DFT results

Crystal; Space group; Case; Theory; Remark; Result
KLaS2; R-3m; S vacancy; DD-RSH-CAM; further charges may be stable; "charge-state transition level (2+/+) referenced to the VBM 2.67 eV; charge-state transition level (2+/+) under the CBM 1.55 eV; charge-state transition level (+/0) referenced to the VBM 3.72 eV; charge-state transition level (+/0) under the CBM 0.50 eV"
MgGa₄O₇; C2/c; fluorine-for-oxygen substitution (FO), site 8f at 0.1 0.24 0.61; r2SCAN with HSE06 band edges; -; "charge-state transition level (+/-) referenced to the VBM 4.08 eV; charge-state transition level (+/-) under the CBM 0.42 eV"
calcite-type ScBO₃; -; silicon-for-boron substitution (SiB); r2SCAN with HSE06 band edges; -; "charge-state transition level (+/0) referenced to the VBM 4.83 eV; charge-state transition level (+/0) under the CBM 1.46 eV; charge-state transition level (0/-) referenced to the VBM 4.89 eV; charge-state transition level (0/-) under the CBM 1.41 eV"
amorphous La₁₈.₁₈Si₁₈.₁₈O₆₃.₆₄ (at.%); -; carbon interstitial (Cᵢ), mean over sites; r²SCAN; "the same calculation in HSE06 failed its lab check; a learned potential made the glass"; "charge-state transition level (2-/3-) referenced to the VBM 3.80 eV; charge-state transition level (3-/4-) referenced to the VBM 3.23 eV; charge-state transition level (4+/2+) referenced to the VBM 1.52 eV; charge-state transition level (2+/0) referenced to the VBM 2.73 eV; charge-state transition level (+/-) referenced to the VBM 2.67 eV; charge-state transition level (0/2-) referenced to the VBM 2.89 eV"
Ca₅Bi₃F; I4/mcm; lanthanum-for-calcium substitution (LaCa), site 4c at 0 0 0; HSE06; -; "charge-state transition level (+/0) referenced to the VBM 0.42 eV; charge-state transition level (+/0) under the CBM 0.00 eV"
Pb₂O₃; R3̄; hydrogen interstitial (Hᵢ); r2SCAN+rVV10 with HSE06 band edges; further charges may be stable; "charge-state transition level (+/-) referenced to the VBM 1.60 eV; charge-state transition level (+/-) under the CBM 0.68 eV"
Sr₃P₄; Fdd2; germanium-for-phosphorus substitution (GeP), site 16b at 0.08 0.5 1.0; DD-RSH-CAM; -; "charge-state transition level (+/0) referenced to the VBM 0.39 eV; charge-state transition level (+/0) under the CBM 1.21 eV; charge-state transition level (0/-) referenced to the VBM 0.84 eV; charge-state transition level (0/-) under the CBM 0.76 eV"
MgSnAsP; I2₁2₁2₁; phosphorus-site vacancy (VP); DD-RSH-CAM; -; "charge-state transition level (+/0) referenced to the VBM 0.85 eV; charge-state transition level (+/0) under the CBM 1.01 eV; charge-state transition level (0/-) referenced to the VBM 1.06 eV; charge-state transition level (0/-) under the CBM 0.80 eV"
AgZn2InS4; I-42m; N on S's site; HSE06; -; "charge-state transition level (0/-) referenced to the VBM 0.56 eV; charge-state transition level (0/-) under the CBM 1.62 eV"
Sr₂TiO₃F₂; P4/nmm; strontium-site vacancy (VSr), site 2c at 0.25 0.25 0.4; HSE06; -; "charge-state transition level (-/2-) referenced to the VBM 0.68 eV; charge-state transition level (-/2-) under the CBM 3.28 eV"
ZnInGaO₄; R3m; titanium-for-gallium substitution (TiGa); HSE06; further charges may be stable; "charge-state transition level (+/0) referenced to the VBM 3.00 eV; charge-state transition level (+/0) under the CBM 0.03 eV"
La₃AgSiS₇; P6₃; sulfur-on-silicon antisite (SSi); HSE06; further charges may be stable; "charge-state transition level (2+/+) referenced to the VBM 0.79 eV; charge-state transition level (2+/+) under the CBM 2.01 eV; charge-state transition level (+/0) referenced to the VBM 1.02 eV; charge-state transition level (+/0) under the CBM 1.78 eV; charge-state transition level (0/2-) referenced to the VBM 1.81 eV; charge-state transition level (0/2-) under the CBM 0.99 eV"
InSb2S4Cl; C2/m; S on Cl's site; r2SCAN+rVV10 with HSE06 band edges; -; "charge-state transition level (0/-) referenced to the VBM 0.01 eV; charge-state transition level (0/-) under the CBM 2.19 eV"
Lu₆Ge₄O₁₇; P2/c; zirconium-for-lutetium substitution (ZrLu), site 4g at 0.33 0.41 0.69; HSE06; -; "charge-state transition level (+/-) referenced to the VBM 4.37 eV; charge-state transition level (+/-) under the CBM 1.01 eV"
Sr₄RhTaO₈; Cmmm; fluorine-for-oxygen substitution (FO), site 4i at 0 0.16 0; HSE06; -; "charge-state transition level (+/0) referenced to the VBM 2.24 eV; charge-state transition level (+/0) under the CBM 1.26 eV; charge-state transition level (0/-) referenced to the VBM 2.57 eV; charge-state transition level (0/-) under the CBM 0.93 eV"
La(CN₂)Cl; P2₁/m; sulfur-for-chlorine substitution (SCl); HSE06; -; "charge-state transition level (+/0) referenced to the VBM 0.89 eV; charge-state transition level (+/0) under the CBM 3.77 eV; charge-state transition level (0/-) referenced to the VBM 1.03 eV; charge-state transition level (0/-) under the CBM 3.63 eV"